First-principles data

interface of In0.1875Al0.8125N with Al0.25Ga0.75N on GaN(10−10) / HSE06+SOC / calculated second layer's gap 3.620 eV